First-principles data

| Compound | Space group | Method | Result |
|---|---|---|---|
| MnFeNi2 | No. 99 | GGA-PBE | conventional cell volume 44.00 Å³; number of formula units Z 1; volume per atom 11.00 Å³ |
| MgS | No. 136 | r2SCAN meta-GGA | volume of the conventional unit cell 188.2 Å³; number of atoms in the cell 8; volume per atom 23.53 Å³ |
| Si2GeSn | No. 160 | RPBE | volume of the unit cell (hexagonal axes) 304.9 Å³; number of atoms in the cell 12; volume per atom 25.40 Å³ |
| ZnCdS2 | No. 123 | HSE06 hybrid DFT | unit-cell volume 74.02 Å³; number of formula units Z 1 |
| RbHg2ScTe4 | I222 | GGA-PBEsol | volume of the unit cell (16 atoms) 589.7 Å³ |
| Zr2GeSiSe2 | No. 71 | r2SCAN meta-GGA | conventional cell volume 227.5 Å³; number of formula units Z 2 |
| LuCo2BGe | I4mm | r2SCAN meta-GGA | unit cell volume 127.7 Å³; number of atoms in the cell 10 |
| La2TiZnAs2O2 | No. 115 | GGA-PBEsol | conventional cell volume 148.7 Å³; number of atoms in the cell 8 |
| SrZnGa | No. 194 | r2SCAN meta-GGA | volume of the conventional unit cell (Z = 2) 149.9 Å³ |
| Mg12CdZn23O36 | No. 8 | r2SCANh | unit-cell volume (Z = 2) 1704 Å³ |
| ZrOSe | P4/nmm | r2SCAN meta-GGA | unit-cell volume (6 atoms) 90.12 Å³ |
| PbUHfS6 | P-31c | r2SCAN+rVV10 | conventional cell volume 457.9 Å³; number of atoms in the cell 18 |